DFT results

[r2SCAN+U] Zr₂MoO₆ in #2, 300 K: phonon frequency below which 50% of the heat is carried = 94 1/cm, phonon frequency below which 90% of the heat is carried = 239 1/cm
[HSE06 + spin-orbit coupling] Ba(SCN)Cl in #11, CB electrons: S (300 K, doping 1e+18 cm⁻³) = -602 uV/K, S (300 K, doping 1e+19 cm⁻³) = -404 uV/K, S (300 K, doping 1e+20 cm⁻³) = -217 uV/K, S (300 K, doping 1e+21 cm⁻³) = -74 uV/K
[r2SCAN] Ba₂Ta₁₅O₃₂ in #148: C15 = 5.5 GPa
[r2SCAN] Zr₂Ti₃Ni₂ in #12: volume per atom = 17.0 A^3/atom
[r2SCAN] LaPd₂InGa₂ in #164: CIELAB lightness = 76, CIELAB a* (+ red, − green) = -1, b* = 10, C*_ab = 10
[LDA] HfCo₄Ge₆ in #121, +0.5% uniaxial strain parallel to [110]: density of states within about 0.4 eV of the Fermi energy = 0.520 states/eV per atom
[r2SCAN+rVV10] Mn₂HfSe₆ in #12: Mn phonon band center = 211 1/cm, Hf phonon band center = 102 1/cm, Se phonon band center = 149 1/cm
[r2SCAN] RhCuGa₂ in #67: average Bader volume of Rh = 17.0 Å^3, average Bader volume of Cu = 12.3 Å^3, average Bader volume of Ga = 12.2 Å^3